Simulation summary

tetragonal bismuth oxysulfide (space group I4/mmm) | HSE06+D3 | magnetic moment: 0.00 μB/formula unit
monoclinic Cr(BF4)F (space group C2/c) | r2SCAN+U (remark: the magnetic order is undecided) | magnetic moment: 4.00 μB/formula unit
monoclinic Fe3CoPt4 (space group C2/m) | mBEEF (remark: another spin order may be lower) | magnetic moment: 12.98 μB/formula unit
orthorhombic Mn5Ga (space group Cmmm) | DFT (LDA) (remark: other calculations of this phase find no net moment) | magnetic moment: 3.25 μB/formula unit
LuYCo4 (space group F-43m) | DFT (r2SCAN) | magnetic moment: 4.11 μB/formula unit
rhombohedral Zn2Ti3Nb2N4 (space group R-3m) | DFT (r2SCAN) | magnetic moment: 0.00 μB/formula unit
trigonal MoVSeTe3 (space group P3m1) | rVV10 (remark: another spin order may be lower) | magnetic moment: 0.87 μB/formula unit
tetragonal Fe5BGe2 (space group I4/mcm) | DFT (r2SCAN) | magnetic moment: 11.2 μB/formula unit
rhombohedral GdLaO2 (space group R-3m) | hybrid DFT (HSE06) (remark: other calculations of this phase find no net moment) | magnetic moment: 6.85 μB/formula unit
orthorhombic Ti2Cr2CN3 (space group Cmm2) | DFT (PBEsol) | magnetic moment: 0.00 μB/formula unit
trigonal VReS2Se2 (space group P3m1) | PBE+D3(BJ) | magnetic moment: 0.23 μB/formula unit
trigonal Sm2ONCl (space group P3m1) | DFT (r2SCAN) (remark: 4f moments left out) | magnetic moment: 0.00 μB/formula unit
rhombohedral aluminum arsenite (space group R-3) | r2SCAN0 | magnetic moment: 0.00 μB/formula unit
triclinic CuNi8F24 (space group P1) | DFT (r2SCAN) | magnetic moment: 9.00 μB/formula unit
rhombohedral Hf2MnFe3 (space group R-3m) | HISS | magnetic moment: 7.39 μB/formula unit
LuCuCr3O8 (space group P3m1) | PBE+U (remark: another spin order may be lower) | magnetic moment: 6.01 μB/formula unit
hP16-tungsten triboride | DFT (r2SCAN) | magnetic moment: 0.00 μB/formula unit
MnFe3Pt2Pd2 (space group Pmmm) | RPBE (remark: another spin order may be lower) | magnetic moment: 13.62 μB/formula unit
tetragonal Gd2SiWO8 (space group I-4) | SCAN (remark: another spin order may be lower) | magnetic moment: 14.00 μB/formula unit
Ca3GaO (space group Pm-3m) | DFT (r2SCAN) | magnetic moment: 0.00 μB/formula unit
KTiS2 (space group R-3m) | LDA (VWN) | magnetic moment: 0.30 μB/formula unit
tetragonal La2RuAlO6 (space group P4/mmm) | DFT (PBEsol) | magnetic moment: 0.39 μB/formula unit
rhombohedral Ta2Sn2C (space group R-3m) | DFT (PBE) | magnetic moment: 0.00 μB/formula unit
CoPd2ZrO6 (space group P2/m) | r2SCAN+U (remark: the magnetic order is undecided) | magnetic moment: 2.96 μB/formula unit
monoclinic LaY2Co4Ga2 (space group C2/m) | DFT (PBEsol) | magnetic moment: 0.73 μB/formula unit
rhombohedral VW7 (space group R-3m) | DFT (r2SCAN) | magnetic moment: 0.00 μB/formula unit
NiSiP2 (space group P-4m2) | DFT (r2SCAN) | magnetic moment: 0.00 μB/formula unit
MnNi2Mg3 (space group P4/mmm) | hybrid DFT (HSE06) (remark: not the ground state; doubtful: it relaxed to a cell whose proportions differ from the given one's by over 8%) | magnetic moment: 0.75 μB/formula unit
Sr3Sb4O13 (space group R3m) | DFT (r2SCAN) | magnetic moment: 0.00 μB/formula unit
K3O(NO2) (space group I4cm) | DFT (r2SCAN) | magnetic moment: 0.00 μB/formula unit
rhombohedral lanthanum ferrite (space group R-3c) | DFT (PBE) (remark: other calculations of this phase find no net moment) | magnetic moment: 3.2 μB/formula unit
monoclinic Ba2P7Cl (space group P21/m) | DFT (PBE) | magnetic moment: 0.00 μB/formula unit